Task: estimate the r²SCAN result for KPuIrO6 in C2/m.
Answer: distance between the nearest iridium and oxygen atoms 1.88 Å, distance between the nearest plutonium and oxygen atoms 1.96 Å and distance between the nearest potassium and oxygen atoms 2.89 Å